DFT results

Within r2SCAN+rVV10, Hf-Ta-Al-O glass (cation ratio Hf:Ta:Al = 79:11:10) (remark: a learned potential made the glass) is found to have a density of 8.944 g/cm³, a Young's modulus of 151.610 GPa, a mean coordination of the cations of 6.303, a mean bond length of 2.079 Å and a formation energy of -3.591 eV/atom.
Within r²SCAN, MgZr4Pd5 (P4/mmm) is found to have a plasma frequency of 5.20 eV, a rms Fermi velocity of 4.63 ×10⁵ m/s, a resistivity times mean free path of 9.04 ×10⁻¹⁶ Ω m², a lowest plasma frequency of 4.34 eV, a highest plasma frequency of 5.58 eV and a resistivity times mean free path along best axis of 7.76 ×10⁻¹⁶ Ω m².
Mg2PdBi (Pmma) was studied in r²SCAN, where its colour CIELAB (L*) equals 82, its colour CIELAB (a*) equals 4, its colour CIELAB (b*) equals 1 and its colour CIELAB (C*) equals 4.
Within SCAN, β-zirconium monosilicide (+0.75% uniaxial strain along [100]) is found to have a density of states within about 0.2 eV of the Fermi level of 0.254 states/eV per atom and a mean Fermi velocity of 4.996 10⁵ m/s.
Within r2SCAN+rVV10, bcc V(110) grown on β-Ba2TiO4(10-1) is found to have a shortest distance across of 1.94 Å and an interface dipole of 3.51 eV.
Within r²SCAN, a (010)-oriented Ba5Ta2W2O13 surface (Cmcm) is found to have a work function of 1.9 eV.
In3SnBi4 (C2/m) was studied in r2SCAN+rVV10, where its plasma frequency equals 5.68 eV, its rms Fermi velocity equals 8.72 ×10⁵ m/s, its resistivity times mean free path equals 14.3 ×10⁻¹⁶ Ω m², its lowest plasma frequency equals 4.54 eV, its highest plasma frequency equals 6.18 eV and its resistivity times mean free path along best axis equals 12.3 ×10⁻¹⁶ Ω m².
SrGaB2O6 (R-3) (-0.5% biaxial strain in the (0001) plane) was studied in r²SCAN, where its calculated band gap equals 0.0 eV.